Calculated properties

OsSr3N3 in P63/m, Mössbauer signal from 189Os nuclei
functional: r²SCAN
isomer shift δ at the Os site referred to the iridium-189 source: -2.18 mm/s

Os3Sn7 in Im-3m, 189Os Mössbauer spectrum
functional: r²SCAN
isomer shift δ at the Os site referred to the iridium-189 source: 0.90 mm/s

OsLa7Cl12 in R-3, Mössbauer signal from 189Os nuclei
functional: r2SCAN+rVV10
isomer shift δ at the Os site referred to the iridium-189 source: -3.37 mm/s

OsRb2Cl6 in I4/mmm, Mössbauer signal from 189Os nuclei
functional: r2SCAN+rVV10
isomer shift δ at the Os site referred to the iridium-189 source: 0.94 mm/s